DFT results

Q: What does r2SCAN with HSE06 band edges give for the point defect V_{N} in trigonal Ba3P6O6N8 [P-3] (6g position (0.02, 0.33, 0.4), host decomposition products as atomic reservoirs) (remark: further charges may be stable)?
A: The defect formation energy at the valence band maximum (q = +1) is -0.52 eV, the defect formation energy at the valence band maximum (q = 0) is 2.38 eV, the defect formation energy at the valence band maximum (q = -1) is 5.44 eV, the defect formation energy at the valence band maximum (q = -2) is 9.86 eV and the defect formation energy at the valence band maximum (q = -3) is 14.94 eV.